First-principles data

Within r²SCAN+rVV10, rhombohedral nickel phosphorus trisulfide (R-3, No. 148) (at 300 K) is found to have a median free path (heat carriers) of 53 nm, a median speed (heat carriers) of 3.6 km/s and a median lifetime (heat carriers) of 13 ps.

rhombohedral AuCrF6 (gold chromium fluoride) (R-3, No. 148) (at 600 K) was studied in r²SCAN+U, where its median free path (heat carriers) equals 19 nm, its median speed (heat carriers) equals 3.1 km/s and its median lifetime (heat carriers) equals 6.1 ps.

Within r2SCAN, NaErO2 (C2/c) (at 300 K) is found to have a median free path (heat carriers) of 45 nm, a median speed (heat carriers) of 3.0 km/s and a median lifetime (heat carriers) of 16 ps.

monoclinic CsCr5S8 (cesium chromium sulfide) (C2/m, No. 12) (at 300 K) was studied in r2SCAN, where its median free path (heat carriers) equals 24 nm, its median speed (heat carriers) equals 2.5 km/s and its median lifetime (heat carriers) equals 10 ps.

SiTeS (P21/c) (at 600 K) was studied in r²SCAN+rVV10, where its median free path (heat carriers) equals 10 nm, its median speed (heat carriers) equals 1.7 km/s and its median lifetime (heat carriers) equals 6.0 ps.

Ba2TmInSe5 (Cmc21) (at 600 K) was studied in r²SCAN+rVV10, where its median free path (heat carriers) equals 11 nm, its median speed (heat carriers) equals 1.6 km/s and its median lifetime (heat carriers) equals 6.4 ps.

Within r²SCAN+U, rhombohedral NiGaF6 (nickel gallium fluoride) (R-3, No. 148) (at 300 K) is found to have a median free path (heat carriers) of 23 nm, a median speed (heat carriers) of 3.4 km/s and a median lifetime (heat carriers) of 6.5 ps.

Mg5TeSe4 (P3m1) (at 300 K) was studied in r²SCAN+rVV10, where its median free path (heat carriers) equals 58 nm, its median speed (heat carriers) equals 1.9 km/s and its median lifetime (heat carriers) equals 28 ps.

monoclinic Ba2HOAt (C2/m, No. 12) (at 600 K) was studied in r²SCAN+rVV10, where its median free path (heat carriers) equals 3.7 nm, its median speed (heat carriers) equals 1.4 km/s and its median lifetime (heat carriers) equals 3.5 ps.

K4CdCl6 (R-3c) (at 300 K) was studied in r²SCAN+rVV10, where its median free path (heat carriers) equals 7.6 nm, its median speed (heat carriers) equals 1.9 km/s and its median lifetime (heat carriers) equals 3.3 ps.

Within r²SCAN+rVV10, chalcopyrite silver indium selenide (I-42d, No. 122) (at 300 K) is found to have a median free path (heat carriers) of 3.6 nm, a median speed (heat carriers) of 1.3 km/s and a median lifetime (heat carriers) of 2.9 ps.

Within r2SCAN, orthorhombic BiSc2IrO8 (bismuth scandium iridium oxide) (Cmmm, No. 65) (at 300 K) is found to have a median free path (heat carriers) of 63 nm, a median speed (heat carriers) of 3.3 km/s and a median lifetime (heat carriers) of 19 ps.